DFT results

Hf₂SnV₂S₁₀ (space group No. 164) by PBEsol+DMFT -> Sommerfeld coefficient 75.98 mJ/(mol K²)
TbRu4Au (space group F-43m) by PBEsol+DMFT -> Sommerfeld coefficient 41.820 mJ/(mol K²)
Ni₅AlSe₂ (space group No. 139) by PBEsol+DMFT -> Sommerfeld coefficient 14.168 mJ/(mol K²)
CrAl₄ (space group No. 87) by PBEsol+DMFT -> Sommerfeld coefficient 13.330 mJ/(mol K²)
CoNi4Al3 (space group Cmmm) by PBEsol+DMFT -> Sommerfeld coefficient 12.048 mJ/(mol K²)
Ti₃Cu₄ (space group No. 139), uniaxial [001] strain of +1% by PBEsol+DMFT -> Sommerfeld coefficient 16.604 mJ/(mol K²)
MoCr₃B₄ (space group No. 6) by PBEsol+DMFT -> Sommerfeld coefficient 19.088 mJ/(mol K²)
TiFeAs (space group P-62m) by PBEsol+DMFT -> Sommerfeld coefficient 12.942 mJ/(mol K²)
B2 RhAl (space group Pm-3m), -2% biaxial strain in the (110) plane by PBEsol+DMFT -> Sommerfeld coefficient 1.188 mJ/(mol K²)
V₄AgS₈ (0 0 1) surface (space group No. 119), t_film = 9.6 Å by PBEsol+DMFT -> Sommerfeld coefficient 90.10 mJ/(mol K²)
Pt4CoCu3O8 (space group R-3m) by PBEsol+DMFT -> Sommerfeld coefficient 69.38 mJ/(mol K²)
V₂Fe₃Al (space group No. 123) by PBEsol+DMFT -> Sommerfeld coefficient 29.004 mJ/(mol K²)